DFT results

When the interface between PtSr and a-Al2O3 is calculated with r2SCAN meta-GGA (remark: a learned potential made the glass), the metal work function after separation from the dielectric is 2.50 eV and the unrelaxed work of adhesion is 1.95 J m⁻². We ran r2SCAN meta-GGA on AuMg on amorphous Al2O3 (remark: a learned potential made the glass) and found that its metal work function after separation from the dielectric is 3.42 eV and its unrelaxed work of adhesion is 1.53 J m⁻².